r2SCAN run on cubic Al₄CdMgO₈ [F-43m, #216] finished: unit cell volume = 560.4 Å³, number of formula units Z = 4, volume per atom = 10.01 Å³
r2SCAN run on monoclinic Rh₂Au₂Ge₂Se₇S [Cm, #8] finished: cell volume V = 594.9 Å³, number of formula units Z = 2, volume per atom = 21.25 Å³
r2SCAN run on NdVO4 [I41/amd] finished: volume of the unit cell = 349.0 Å³, number of atoms in the cell = 24, volume per atom = 14.54 Å³
r2SCAN run on orthorhombic Ti₄Sr₄O₁₁ [Amm2, #38] finished: volume of the conventional unit cell (Z = 2) = 481.8 Å³
r2SCAN run on monoclinic IrW₂Ti₈ [C2/m, #12] finished: volume of the conventional unit cell = 356.2 Å³, number of atoms in the cell = 22
rVV10 run on AuC2N3 [Cmcm] finished: cell volume V (24 atoms) = 340.2 Å³
PBEsol run on triclinic Au₈SiGe₃S₁₂ [P1, #1] finished: volume of the unit cell = 549.8 Å³, number of formula units Z = 1, volume per atom = 22.91 Å³
r2SCAN+rVV10 run on tetragonal La₂GeTe₄ [P-4m2, #115] finished: unit-cell volume (Z = 11) = 2379 Å³
SevenNet-l3i5 (machine-learned potential) run on trigonal TaZr₃Hf₂N₆ [P3m1, #156] finished: unit cell volume (12 atoms) = 140.9 Å³, volume per atom = 11.74 Å³
r2SCAN+rVV10 run on monoclinic UCdRb₂Te₄ [P2/m, #10] finished: cell volume (8 atoms) = 293.8 Å³, volume per atom = 36.73 Å³
r2SCAN run on tetragonal CuTiZr [P4/nmm, #129] finished: cell volume V = 102.9 Å³, number of atoms in the cell = 6
r2SCAN+D4 run on BS [Fmm2] finished: cell volume = 222.4 Å³, number of formula units Z = 8